| Formula | Space group | Case | Functional | Remark | Result |
|---|---|---|---|---|---|
| HoBi | Fm-3m | - | r²SCAN+rVV10 | - | vibrational entropy (50 K) 17.6 J/(mol K); vibrational entropy (100 K) 43.0 J/(mol K); vibrational entropy (200 K) 74.8 J/(mol K); vibrational entropy (298 K) 94.2 J/(mol K); vibrational entropy (600 K) 128.8 J/(mol K); vibrational entropy (1000 K) 154.2 J/(mol K) |
| orthorhombic Ga2VO4 | Imma | - | r²SCAN+U | - | vibrational entropy (50 K) 4.2 J/(mol K); vibrational entropy (100 K) 21.0 J/(mol K); vibrational entropy (200 K) 70.0 J/(mol K); vibrational entropy (298 K) 116.2 J/(mol K); vibrational entropy (600 K) 220.5 J/(mol K); vibrational entropy (1000 K) 305.2 J/(mol K) |
| orthorhombic CaCu2GaGe | Imm2 | - | r²SCAN | - | energy above hull 53 meV/atom; cohesive energy 3.66 eV/atom; states at Fermi level 0.35 per eV per atom; unenhanced Sommerfeld coefficient 4.15 mJ/(mol K²); density 5.92 g/cm³ |
| orthorhombic PdPt8In2 | Immm | - | r²SCAN | - | energy above hull 59 meV/atom; cohesive energy 5.21 eV/atom; states at Fermi level 0.83 per eV per atom; unenhanced Sommerfeld coefficient 21.4 mJ/(mol K²); density 17.11 g/cm³; formation energy with spin-orbit coupling -0.250 eV/atom |
| monoclinic Y6As3PSe2 | C2/m | - | r²SCAN | - | energy above hull 9 meV/atom; cohesive energy 5.44 eV/atom; states at Fermi level 0.27 per eV per atom; unenhanced Sommerfeld coefficient 7.6 mJ/(mol K²); density 5.43 g/cm³ |
| orthorhombic Sr3RhP2 | Pnma | - | r²SCAN+rVV10 | - | energy above hull 82 meV/atom; cohesive energy 4.17 eV/atom; states at Fermi level 0.37 per eV per atom; unenhanced Sommerfeld coefficient 5.22 mJ/(mol K²); density 4.63 g/cm³ |
| RhSn4 | I41/acd | - | r²SCAN | - | energy above hull 39 meV/atom; cohesive energy 3.90 eV/atom; states at Fermi level 0.35 per eV per atom; unenhanced Sommerfeld coefficient 4.15 mJ/(mol K²); density 8.26 g/cm³; formation energy with spin-orbit coupling -0.200 eV/atom |
| tetragonal K2MoBr5I | I4mm | - | PBEsol+DMFT | - | electronic heat capacity coefficient γ 104.94 mJ/(mol K²) |
| hexagonal Ta4GaC3 | P6_3/mmc | - | r²SCAN | - | energy above hull 0.0 meV/atom; cohesive energy 7.85 eV/atom; states at Fermi level 0.30 per eV per atom; unenhanced Sommerfeld coefficient 5.68 mJ/(mol K²); density 13.58 g/cm³; formation energy with spin-orbit coupling -0.656 eV/atom |
| orthorhombic Hf5NbRu6 | Immm | - | r²SCAN | - | energy above hull 18 meV/atom; cohesive energy 7.09 eV/atom; states at Fermi level 0.35 per eV per atom; unenhanced Sommerfeld coefficient 10.0 mJ/(mol K²); density 13.24 g/cm³; formation energy with spin-orbit coupling -0.763 eV/atom |
| amorphous Si69Ca31 oxynitride with 45% N | - | - | r²SCAN+rVV10 | a learned potential made the glass | vibrational entropy at 300 K 1.74 k_B per atom; zero-point energy 95.3 meV/atom |
| tetragonal Y2Ga8Al | P4/mmm | - | r²SCAN | - | energy above hull 81 meV/atom; cohesive energy 3.49 eV/atom; states at Fermi level 0.35 per eV per atom; unenhanced Sommerfeld coefficient 9.0 mJ/(mol K²); density 5.98 g/cm³ |
| cubic Cr3As | Pm-3n | - | r²SCAN | - | energy above hull 271 meV/atom; cohesive energy 3.26 eV/atom; states at Fermi level 0.59 per eV per atom; unenhanced Sommerfeld coefficient 5.60 mJ/(mol K²); density 7.31 g/cm³ |
| monoclinic Ta5Ru | C2/m | under biaxial strain of -1.5% in the (001) plane | PBEsol+DMFT | - | electronic heat capacity coefficient γ 10.452 mJ/(mol K²) |
| tetragonal Y2Ir3PdGe4 | P-4m2 | - | r²SCAN | - | energy above hull 28 meV/atom; cohesive energy 5.74 eV/atom; states at Fermi level 0.44 per eV per atom; unenhanced Sommerfeld coefficient 10.3 mJ/(mol K²); density 10.69 g/cm³; formation energy with spin-orbit coupling -0.810 eV/atom |
| orthorhombic Mn5Rh3 | Cmmm | - | r²SCAN | - | energy above hull 0.0 meV/atom; cohesive energy 4.47 eV/atom; states at Fermi level 0.39 per eV per atom; unenhanced Sommerfeld coefficient 7.36 mJ/(mol K²); density 8.64 g/cm³ |